Task: estimate the GGA-PBEsol result for Al1 Ba2 H2 In1 Sn2 (#6).
Answer: cell volume V 195.0 Å³ and number of formula units Z 1

Q: What does r²SCAN give for Mn2GaO6 (manganese gallium oxide) (#58)?
A: The cell volume V is 170.5 Å³ and the number of atoms in the cell is 18.

Q: What does r²SCAN give for LuPtGe (P-62m)?
A: The cell volume V is 163.0 Å³ and the number of atoms in the cell is 9.

Q: What does HSE give for Br2 Cl2 Co1 Li2 (#65)?
A: The cell volume V is 294.6 Å³ and the number of formula units Z is 2.

Q: What does MACE-MPA-0 (machine-learned potential) give for V6GaFe (Pm-3)?
A: The cell volume V is 103.0 Å³, the number of formula units Z is 1 and the volume per atom is 12.88 Å³.

Task: estimate the r2SCAN+rVV10 result for As1 Ga1 O6 Ti1 (#14).
Answer: cell volume V 350.6 Å³ and number of formula units Z 4

Q: What does r2SCAN+U give for Ge1 O2 V1 (#12)?
A: The cell volume V is 96.88 Å³ and the number of atoms in the cell is 8.

Q: What does HSE06+D3 give for calcium diiodide (#164)?
A: The cell volume V (Z = 1) is 114.3 Å³.

Task: estimate the r²SCAN result for Ag4Al3 intermetallic (#12).
Answer: cell volume V 230.2 Å³ and number of formula units Z 2

Task: estimate the r²SCAN result for inverse perovskite Pr3InN.
Answer: cell volume V (5 atoms) 131.2 Å³ and volume per atom 26.23 Å³

Task: estimate the PET-OMat-S (machine-learned potential) result for Y2O3 (P-4m2).
Answer: cell volume V 79.28 Å³ and number of atoms in the cell 5

Task: estimate the PET-OMat-S (machine-learned potential) result for As1 Hf2 P5 Y4 (#12).
Answer: cell volume V 507.9 Å³, number of atoms in the cell 24 and volume per atom 21.16 Å³

Task: estimate the r²SCAN result for Hf3NiSi3 (hafnium nickel silicide) (#12).
Answer: cell volume V (28 atoms) 444.6 Å³

Q: What does r2SCAN+rVV10 give for Ru2InSb5 (Pmn21)?
A: The cell volume V (16 atoms) is 375.0 Å³.

Task: estimate the GGA-PBE result for MnAu intermetallic (#221) (remark: not the ground state).
Answer: cell volume V (2 atoms) 33.28 Å³ and volume per atom 16.64 Å³

Task: estimate the r²SCAN result for Ba3MnTa2O9 (P-3m1).
Answer: cell volume V 210.3 Å³, number of atoms in the cell 15 and volume per atom 14.02 Å³

Task: estimate the r²SCAN result for PrAg2Zn intermetallic (#225).
Answer: cell volume V (Z = 4) 340.6 Å³

Q: What does PET-OMat-S (machine-learned potential) give for LiCuAg3Zn4 intermetallic (#44)?
A: The cell volume V is 275.1 Å³, the number of formula units Z is 2 and the volume per atom is 15.28 Å³.

Task: estimate the r²SCAN result for L21 Co2TiSn.
Answer: cell volume V 222.1 Å³ and number of atoms in the cell 16

Task: estimate the GGA-PBEsol result for NbWGe4 (niobium tungsten germanide) (#123).
Answer: cell volume V 92.33 Å³ and number of formula units Z 1

Task: estimate the r²SCAN result for MgNbPt2 (Fm-3m).
Answer: cell volume V (Z = 4) 262.7 Å³

Q: What does r2SCAN+rVV10 give for PdBiSb (palladium bismuth antimonide) (#31)?
A: The cell volume V (Z = 2) is 149.8 Å³.

Task: estimate the HISS+SOC result for zinc tin diarsenide (#160).
Answer: cell volume V (hexagonal axes, 12 atoms) 300.5 Å³

Q: What does GGA-PBEsol give for Ru4Pb3Si (ruthenium lead silicide) (#146)?
A: The cell volume V (hexagonal axes) is 413.8 Å³ and the number of atoms in the cell is 24.